{"compound": "Zr3O", "space_group": "P6322", "method": "r2SCAN meta-GGA", "total magnetic moment per formula unit [Bohr magnetons]": 0.00}
{"compound": "CoF4", "space_group": "Cmce", "method": "r2SCAN+U", "total magnetic moment per formula unit [Bohr magnetons]": 0.00}
{"compound": "Fe2Co3Al", "space_group": "P2/m", "method": "r2SCAN meta-GGA", "remark": "another spin order may be lower", "total magnetic moment per formula unit [Bohr magnetons]": 9.99}
{"compound": "Co2F7", "space_group": "P-1", "method": "r2SCAN+U", "total magnetic moment per formula unit [Bohr magnetons]": 9.0}
{"compound": "Ca2Ag2Hg", "space_group": "P4/mbm", "method": "r2SCAN+rVV10", "total magnetic moment per formula unit [Bohr magnetons]": 0.00}
{"compound": "YSc5Mg4", "space_group": "P4/mmm", "method": "r2SCAN meta-GGA", "total magnetic moment per formula unit [Bohr magnetons]": 0.25}
{"compound": "EuCuW2O8", "space_group": "P-1", "method": "r2SCAN+U", "total magnetic moment per formula unit [Bohr magnetons]": 6.0}
{"compound": "Y3CuSiS7", "space_group": "P63", "method": "HSE06+D3", "total magnetic moment per formula unit [Bohr magnetons]": 0.00}
{"compound": "ScInS2", "space_group": "R-3m", "method": "r2SCAN meta-GGA", "total magnetic moment per formula unit [Bohr magnetons]": 0.00}
{"compound": "C3N", "space_group": "C2/m", "method": "r2SCAN+rVV10", "total magnetic moment per formula unit [Bohr magnetons]": 0.00}
{"compound": "CsVMo2O8", "space_group": "P-3m1", "method": "r2SCAN+U", "total magnetic moment per formula unit [Bohr magnetons]": 0.00}
{"compound": "La13P12Br3", "space_group": "I4/m", "method": "r2SCAN+rVV10", "total magnetic moment per formula unit [Bohr magnetons]": 0.00}
{"compound": "BaSr2VAs3", "space_group": "Cmce", "method": "DFT (PBE)", "remark": "another spin order may be lower", "total magnetic moment per formula unit [Bohr magnetons]": 2.00}
{"compound": "Bi10Se3", "space_group": "R-3m", "method": "r2SCAN+D4", "total magnetic moment per formula unit [Bohr magnetons]": 0.00}
{"compound": "Hf2Co21B6", "space_group": "Fm-3m", "method": "r2SCAN meta-GGA", "total magnetic moment per formula unit [Bohr magnetons]": 27.54}
{"compound": "Ba4AlFeNb2O12", "space_group": "Amm2", "method": "TPSS", "remark": "doubtful; another spin order may be lower", "total magnetic moment per formula unit [Bohr magnetons]": 1.08}
{"compound": "Ce3LuTe2SeS", "space_group": "Pm", "method": "DFT-LDA", "remark": "another spin order may be lower", "total magnetic moment per formula unit [Bohr magnetons]": 2.62}
{"compound": "MoCo3Pt4", "space_group": "I4/mmm", "method": "WC", "remark": "another spin order may be lower", "total magnetic moment per formula unit [Bohr magnetons]": 5.49}
{"compound": "NdBO3", "space_group": "P-1", "method": "r2SCAN meta-GGA", "remark": "4f moments left out", "total magnetic moment per formula unit [Bohr magnetons]": 0.00}
{"compound": "VIr2O6", "space_group": "P42/mnm", "method": "PBE+U", "total magnetic moment per formula unit [Bohr magnetons]": 0.00}
{"compound": "Cs2NaSbS4", "space_group": "C2", "method": "r2SCAN+rVV10", "total magnetic moment per formula unit [Bohr magnetons]": 0.00}
{"compound": "MnRhO4", "space_group": "I41md", "method": "r2SCAN+U", "total magnetic moment per formula unit [Bohr magnetons]": 2.00}
{"compound": "AgZnSiTe3", "space_group": "P21/c", "method": "r2SCAN meta-GGA", "total magnetic moment per formula unit [Bohr magnetons]": 0.00}
{"compound": "Fe5Co6Ge", "space_group": "Immm", "method": "r2SCAN meta-GGA", "total magnetic moment per formula unit [Bohr magnetons]": 25.53}